AgBSe2 (space group P2_1)
functional: r²SCAN
volume: 22.6 Å³/atom

CMgN2 (space group P6_3/mmc), H in an interstitial position
functional: HSE
(+1/-1) CTL above the VBM: 2.53 eV
(+1/-1) CTL below the CBM: 2.44 eV

Al5As4Sb (space group I-4), +1.6% uniaxial strain along [001]
functional: GGA-PBEsol
min. optical phonon freq. at Γ (imag. as negative): 94.99 cm-1
mean phonon thermal conductivity κ_ph at a temperature of 300 K: 35.50 W/(m K)
phonon thermal conductivity perpendicular to the c-axis at 300 K: 35.50 W/(m K)
c-axis component of the lattice thermal conductivity tensor at 300 K: 35.49 W/(m K)
mean phonon thermal conductivity κ_ph at 300 K, excluding phonon-isotope scattering: 35.81 W/(m K)

gallium aluminum arsenide Ga2Al3As5 (space group R3m)
functional: r²SCAN
average electron effective mass: 0.10 m_0

sodium lithium zinc telluride NaLiZnTe2 (space group P3m1)
functional: optB86b-vdW
volume: 26.1 Å³/atom

GeNb3S6 (space group P6_3/mcm)
functional: HSE06 with spin–orbit coupling
undoped thermopower S at 300 K with relaxation time inversely proportional to the DOS: 0 uV/K
undoped thermopower S at 600 K with relaxation time inversely proportional to the DOS: -1 uV/K
undoped thermopower S at 900 K with relaxation time inversely proportional to the DOS: -4 uV/K

CsH3P2O7·H2O (space group P-1)
functional: r²SCAN
α_e: 3.73
binding energy of the electron polaron: 204 meV
electron-polaron mass m_pol: 1.2 m_0
Frohlich coupling strength for holes: 21.3
mean energy of the longitudinal polar phonons: 52 meV

LaCoTeO6 (space group P312), at 300 K
functional: r2SCAN+U
lattice thermal conductivity along the a axis within a single 100 nm grain: 7.0 W/(m K)
lattice thermal conductivity along the b axis within a single 100 nm grain: 7.0 W/(m K)
c-axis lattice thermal conductivity of a single 100 nm grain: 5.5 W/(m K)

cerium yttrium nitride CeY3N4 (space group Cmmm)
functional: r²SCAN
number of 2p electrons per nitrogen atom in filled states: 4.1
band center ε_2p − E_F of occupied N states: -2.99 eV

HfZr2 intermetallic (space group Pnma)
functional: r²SCAN
hyperbolic bandwidth: 0.00 eV
avg. Im ε_inter for λ from 800 to 2500 nm: 40

C6H11N9O10 (space group P21), N 1s core level, reference: TiN, in space group 225
functional: r²SCAN
binding energy E_B (E_VBM = 0): 401.47 eV
ΔBE: 4.30 eV
core-level binding energy shift due to initial-state effects: 1.86 eV
final-state contribution to the CLS: 2.43 eV

Be2Sn2AsP3 (space group C2)
functional: r²SCAN
stiffness matrix element C46: -1.2 GPa

NiPt3 (space group Pmmm)
functional: r²SCAN
remark: doubtful: the result may have an error that comes from the set-up or the analysis
min. optical phonon freq. at Γ (imag. as negative): -194.8 cm-1

GaIn7S4Se4 (space group P3m1), +3% biaxial strain in the (0001) plane, other dimensions held
functional: rev-vdW-DF2
computed bandgap energy: 0.20 eV

calcium tantalum oxide Ca2Ta2O7 (space group C2/m), Cl-for-O substitution, site 8j at 0.23 0.16 0.21
functional: HSE
(+1/0) CTL above the VBM: 4.43 eV
donor ionization energy (+1/0): 1.82 eV
acceptor ionization energy (0/-1): 5.50 eV
(0/-1) CTL below the CBM: 0.75 eV

lithium calcium lanthanum telluride LiCa2LaTe4 (space group P2/m)
functional: r2SCAN+rVV10
size of the La NMR quadrupolar coupling C_Q: 23.0 MHz
highest pure quadrupole resonance frequency of lanthanum: 4.93 MHz